Calculated properties

Within DFT (r2SCAN), Zn7Pt4La3 (#12) is found to have a C11 of 143 GPa, a C12 of 74.9 GPa, a C13 of 66.5 GPa, a C22 of 146 GPa, a C23 of 93.4 GPa and a C33 of 127 GPa.

MnBaF6 (#148) was studied in r2SCAN+U, where its C15 equals 12.9 GPa.

MnCo3Mg2S8 (#166) was studied in DFT (r2SCAN), where its C11 equals 161 GPa, its C12 equals 63.7 GPa, its C13 equals 58.6 GPa, its C33 equals 155 GPa, its C44 equals 22.7 GPa and its C14 equals 13.0 GPa.

BaNiS2 (Cmcm) was studied in DFT (r2SCAN), where its C44 equals 16.2 GPa, its C55 equals 22.1 GPa and its C66 equals 31.6 GPa.

BeCsCl3 (#12) was studied in r2SCAN+rVV10, where its C11 equals 23.2 GPa, its C12 equals 12.6 GPa, its C13 equals 9.8 GPa, its C22 equals 30.9 GPa, its C23 equals 14.5 GPa and its C33 equals 23.1 GPa.

Within r2SCAN+rVV10, C6H6CaCl2N2O (#7) is found to have a C46 of -2.8 GPa.

Within r2SCAN+rVV10, CsScGeCl6 (P312) is found to have a C11 of 28.6 GPa, a C12 of 21.8 GPa, a C13 of 13.4 GPa, a C33 of 18.0 GPa, a C44 of 7.6 GPa and a C15 of 4.1 GPa.

Within r2SCAN+U, BaLaNiO4 (I4mm) is found to have a C11 of 232 GPa, a C12 of 71.1 GPa, a C13 of 97.4 GPa, a C33 of 203 GPa, a C44 of 62.6 GPa and a C66 of 71.0 GPa.

cobalt(II) hydroxide (#12) was studied in r2SCAN+U+rVV10, where its C44 equals 33.4 GPa, its C55 equals 34.0 GPa, its C66 equals 41.9 GPa, its C15 equals -5.7 GPa, its C25 equals 2.8 GPa and its C35 equals 2.8 GPa.

ZnFe2Hf2 (#71) was studied in DFT (r2SCAN), where its C11 equals 193 GPa, its C12 equals 107 GPa, its C13 equals 108 GPa, its C22 equals 193 GPa, its C23 equals 79.8 GPa and its C33 equals 200 GPa.

La3Au2Ga4 (C2/m) was studied in DFT (r2SCAN), where its C46 equals -6.3 GPa.

Within DFT (r2SCAN), Ca6Au5 (Immm) is found to have a C44 of 16.6 GPa, a C55 of 21.3 GPa and a C66 of 16.2 GPa.

Within r2SCAN+rVV10, C9H4MnN2O4 (#14) is found to have a C44 of 13.3 GPa, a C55 of 30.0 GPa, a C66 of 29.4 GPa, a C15 of 24.4 GPa, a C25 of 7.4 GPa and a C35 of 31.7 GPa.

In3Ag2Mg4 (#2) was studied in DFT (r2SCAN), where its C45 equals -0.4 GPa, its C46 equals -0.3 GPa and its C56 equals -1.9 GPa.

Cd(C2H6OS)2(SCN)2 (#2) was studied in r2SCAN+rVV10, where its C24 equals -0.8 GPa, its C25 equals -1.0 GPa, its C26 equals 2.0 GPa, its C34 equals -5.1 GPa, its C35 equals -0.7 GPa and its C36 equals 0.7 GPa.

Within r2SCAN+rVV10, NbSeBr3 (P2/c) is found to have a C44 of 2.2 GPa, a C55 of 9.3 GPa, a C66 of 1.8 GPa, a C15 of -2.0 GPa, a C25 of 0.7 GPa and a C35 of -7.5 GPa.

Within DFT (r2SCAN), Y4Ag2AuAl (R-3m) is found to have a C11 of 117 GPa, a C12 of 61.3 GPa, a C13 of 50.1 GPa, a C33 of 129 GPa, a C44 of 28.6 GPa and a C14 of -10.3 GPa.

Within DFT (r2SCAN), Ta4Nb3Ru (P4/mmm) is found to have a C11 of 308 GPa, a C12 of 171 GPa, a C13 of 157 GPa, a C33 of 297 GPa, a C44 of 62.0 GPa and a C66 of 63.8 GPa.

ZnAu2Sr5 (#140) was studied in DFT (r2SCAN), where its C11 equals 43.5 GPa, its C12 equals 19.6 GPa, its C13 equals 20.1 GPa, its C33 equals 37.6 GPa, its C44 equals 13.9 GPa and its C66 equals 14.8 GPa.

CaPt3Si2 (C2/m) was studied in DFT (r2SCAN), where its C44 equals 41.8 GPa, its C55 equals 66.2 GPa, its C66 equals 72.2 GPa, its C15 equals -11.4 GPa, its C25 equals 5.1 GPa and its C35 equals -6.8 GPa.

C4H9N4Sb (P-1) was studied in r2SCAN+rVV10, where its C44 equals 8.8 GPa, its C55 equals 6.2 GPa, its C66 equals 10.1 GPa, its C14 equals 0.6 GPa, its C15 equals 0.0 GPa and its C16 equals -4.6 GPa.

Ta2Pr2O7Cl2 (#12) was studied in DFT (r2SCAN), where its C11 equals 190 GPa, its C12 equals 68.7 GPa, its C13 equals 112 GPa, its C22 equals 332 GPa, its C23 equals 92.1 GPa and its C33 equals 239 GPa.

Al2Tb3 (#136) was studied in DFT (r2SCAN), where its C11 equals 104 GPa, its C12 equals 45.0 GPa, its C13 equals 37.1 GPa, its C33 equals 105 GPa, its C44 equals 41.2 GPa and its C66 equals 45.5 GPa.

Within DFT (r2SCAN), yttrium oxytungstate (#19) is found to have a C11 of 249 GPa, a C12 of 105 GPa, a C13 of 109 GPa, a C22 of 242 GPa, a C23 of 95.4 GPa and a C33 of 226 GPa.